First-principles data

derived from HSE06, and from the study of self-trapping (r2SCAN, with the carrier's self-interaction removed), with any spin-orbit correction run on orthorhombic Cd2Zn4(NH2)3F9 (No. 36) finished: calculated conduction band minimum relative to the small hole polaron level, with any spin-orbit correction to E_g = 1.82 eV
derived from HSE06, and from the study of self-trapping (r2SCAN, with the carrier's self-interaction removed), with any spin-orbit correction run on rhombohedral Li3ScO3 (No. 148) finished: calculated conduction band minimum relative to the small hole polaron level, with any spin-orbit correction to E_g = 4.81 eV